Computed values

TaNi6Ga in P-6m2 by PET-OMat-S (machine-learned potential) → conventional cell volume 94.99 Å³, number of formula units Z 1
ScAl2BiO6 in R3 by DFT (PBE) → volume of the conventional unit cell (hexagonal axes) 322.5 Å³, number of atoms in the cell 30, volume per atom 10.75 Å³
Ag2CdSe4Si in Aem2 by DFT (PBE) → unit cell volume (32 atoms) 873.7 Å³
Hf7N16Ti5 in Pm by DFT (PBEsol) → volume of the unit cell (28 atoms) 308.0 Å³
SnTe2 in P-3m1 by r²SCAN+rVV10 → unit cell volume 96.69 Å³, number of atoms in the cell 3
CoIrSnTi in I-4m2 by SevenNet-0 (machine-learned potential) (remark: doubtful: it relaxed to a cell whose proportions differ from the given one's by over 8%) → conventional cell volume 122.7 Å³, number of atoms in the cell 8
orthorhombic calcium titanate in Pnma by HSE06+D3 → conventional cell volume (Z = 4) 215.8 Å³
hcp Cu in P63/mmc by GFN1-xTB (tight binding) → unit-cell volume (2 atoms) 28.01 Å³, volume per atom 14.00 Å³
InGaPSb in Cm by DFT (PBEsol) → conventional cell volume (16 atoms) 428.7 Å³
GaSb3Ti5 in P63/mcm by r2SCAN meta-GGA → conventional cell volume (Z = 2) 320.8 Å³, volume per atom 17.82 Å³
Mo5Sn in Cmmm by r2SCAN meta-GGA → cell volume 196.4 Å³, number of atoms in the cell 12
NdIr3B2 in P6/mmm by DFT (PBEsol) → unit cell volume (Z = 1) 79.77 Å³, volume per atom 13.30 Å³
HfSi5N8 in R-3m by MACE-MPA-0+D3(BJ) (machine-learned potential) → cell volume V (hexagonal axes) 382.9 Å³, number of formula units Z 3, volume per atom 9.116 Å³
Ge3SnTe4 in Pm by DFT-LDA → volume of the unit cell 217.9 Å³, number of atoms in the cell 8
AsLaSc in P4/nmm by DFT (PBEsol) → conventional cell volume (6 atoms) 143.6 Å³, volume per atom 23.93 Å³
C4HfSi3 in Amm2 by GFN1-xTB (tight binding) → unit-cell volume (16 atoms) 199.3 Å³
HgMgS2 in I-42d by HSE06 hybrid DFT → conventional cell volume 387.8 Å³, number of formula units Z 4
CaO8Se2U in P-1 by r2SCAN meta-GGA → volume of the unit cell 368.6 Å³, number of formula units Z 2
CdHgSeTe in Pmm2 by Stillinger-Weber (force field) → conventional cell volume 123.1 Å³, number of atoms in the cell 4, volume per atom 30.78 Å³
cobalt triantimonide skutterudite by r2SCAN meta-GGA → unit cell volume 743.7 Å³, number of atoms in the cell 32
Cd4O4SbY in P4/mmm by PET-OMAD-S (machine-learned potential) → conventional cell volume (10 atoms) 175.5 Å³
FeIrNiGa in F-43m by r²SCAN+rVV10 → unit-cell volume 203.1 Å³, number of formula units Z 4
Al2PSb in R-3m by PET-OMAD-S (machine-learned potential) → cell volume (hexagonal axes) 229.8 Å³, number of atoms in the cell 12
DyHg3 in P63/mmc by r2SCAN meta-GGA → unit cell volume 185.3 Å³, number of formula units Z 2
SnWO4 in Pnna by HSE06 hybrid DFT → cell volume (Z = 4) 332.9 Å³, volume per atom 13.87 Å³
O2P2S2Se in C2/c by r²SCAN+D3(BJ) → unit cell volume 563.6 Å³, number of formula units Z 4, volume per atom 20.13 Å³
GeLi2MgTe4 in I-4 by HSE06 hybrid DFT → conventional cell volume 500.6 Å³, number of atoms in the cell 16
As2H3Li3 in Pm by r2SCAN meta-GGA → cell volume (8 atoms) 128.1 Å³
Ge3SSeTe in Cm by DFT (PBEsol) → cell volume V 270.1 Å³, number of atoms in the cell 12
Ge4Pt4Sc3 in Immm by r2SCAN meta-GGA → unit cell volume (Z = 2) 377.3 Å³, volume per atom 17.15 Å³
AlB3O6 in Pnma by r2SCAN meta-GGA → volume of the conventional unit cell 431.6 Å³, number of formula units Z 4, volume per atom 10.79 Å³
Li2SnSTe2 in P3m1 by DFT-LDA → unit cell volume 133.6 Å³, number of atoms in the cell 6, volume per atom 22.27 Å³